Calculated properties

compound & symmetry & case & theory & a-axis length [Å] & ρ_calc [g/cm^3] & average nearest-neighbor distance ⟨dNN⟩ [Å] \\
\hline
YZnSn & P63/mmc & +0.5% biaxial strain in the (0001) plane & r²SCAN & 4.576 & 6.688 & 2.840 \\